Simulation summary

* Zr3I2Br4 in No. 8, temperature: 300, doping: 20: a constant relaxation time in r2SCAN with spin-orbit coupling n-type Seebeck coefficient S (CRTA, n = 10²⁰ cm⁻³, T = 300 K) -194 μV K⁻¹, Seebeck coefficient at 300 K and a hole concentration of 10²⁰ cm⁻³ in the constant relaxation time approximation 151 μV K⁻¹
* AuTe2Cl in Cmcm, temperature: 300, doping: 20: a constant relaxation time in r2SCAN with spin-orbit coupling n-type Seebeck coefficient S (CRTA, n = 10²⁰ cm⁻³, T = 300 K) -8 μV K⁻¹, Seebeck coefficient at 300 K and a hole concentration of 10²⁰ cm⁻³ in the constant relaxation time approximation 7 μV K⁻¹
* RbLiCd2Bi2 in P-3m1, temperature: 300, doping: 20: a constant relaxation time in r2SCAN with spin-orbit coupling n-type Seebeck coefficient S (CRTA, n = 10²⁰ cm⁻³, T = 300 K) -45 μV K⁻¹, Seebeck coefficient at 300 K and a hole concentration of 10²⁰ cm⁻³ in the constant relaxation time approximation 150 μV K⁻¹